{"formula": "AuIn2SbSn2", "sg": "No. 166", "xc": "r2SCAN", "cell volume V (hexagonal axes, 18 atoms) [Å³]": 463.3}
{"formula": "MgPd2Y6", "sg": "No. 71", "xc": "r2SCAN", "cell volume V [Å³]": 982.4, "number of formula units Z": 4}
{"formula": "Ca7AgZn8O16", "sg": "Pmn21", "xc": "r2SCANh", "cell volume V (64 atoms) [Å³]": 755.2}
{"formula": "Si2SnTi5", "sg": "No. 140", "xc": "PBEsol", "cell volume V [Å³]": 517.2, "number of formula units Z": 4}
{"formula": "Bi2Se", "sg": "P-3m1", "xc": "GFN1-xTB (tight binding)", "remark": "doubtful: it relaxed to a cell whose proportions differ from the given one's by over 8%", "cell volume V [Å³]": 341.6, "number of atoms in the cell": 12, "volume per atom [Å³]": 28.46}
{"formula": "RbLiPuO3", "sg": "P21/m", "xc": "r2SCAN+U", "cell volume V (12 atoms) [Å³]": 202.9}
{"formula": "As2Ga2K2O7", "sg": "No. 164", "xc": "r2SCAN+rVV10", "cell volume V (Z = 1) [Å³]": 220.1, "volume per atom [Å³]": 16.93}
{"formula": "HfMnRu2", "sg": "No. 123", "xc": "MACE-MPA-0 (machine-learned potential)", "cell volume V (Z = 1) [Å³]": 60.96}
{"formula": "LiZrIrSn", "sg": "F-43m", "xc": "MS2", "cell volume V [Å³]": 265.1, "number of formula units Z": 4}
{"formula": "OTeTh", "sg": "No. 129", "xc": "LDA", "cell volume V [Å³]": 124.2, "number of formula units Z": 2, "volume per atom [Å³]": 20.71}
{"formula": "AlIn5N4P2", "sg": "No. 8", "xc": "PBE", "cell volume V [Å³]": 430.4, "number of formula units Z": 2}
{"formula": "CoNb", "sg": "No. 194", "xc": "r2SCAN", "cell volume V (12 atoms) [Å³]": 167.1}